DFT results

Q: What does GGA-PBEsol give for rhombohedral NbLi2SbSe6 (R-3)?
A: The unit cell volume (hexagonal axes) is 655.4 Å³ and the number of formula units Z is 3.

Q: What does r2SCAN meta-GGA give for beta-BiCsS2?
A: The unit cell volume (Z = 4) is 554.4 Å³ and the volume per atom is 34.65 Å³.

Q: What does GGA-PBEsol give for wurtzite CdTe?
A: The unit cell volume is 137.5 Å³ and the number of atoms in the cell is 4.

Task: estimate the GGA-PBEsol result for monoclinic MoSnTe4 (P2/m).
Answer: unit cell volume (6 atoms) 166.0 Å³

Q: What does r2SCAN meta-GGA give for LuIn (P4/mmm)?
A: The unit cell volume (Z = 1) is 49.08 Å³.

Q: What does GGA-PBEsol give for Co3SiGe3 (Cm)?
A: The unit cell volume (14 atoms) is 186.0 Å³ and the volume per atom is 13.28 Å³.

Q: What does r2SCAN+rVV10 give for trigonal Bi2AuPt (P-3m1)?
A: The unit cell volume (4 atoms) is 96.32 Å³.

Task: estimate the GGA-PBEsol result for rhombohedral Ba2N (R-3m).
Answer: unit cell volume (hexagonal axes) 302.7 Å³ and number of atoms in the cell 9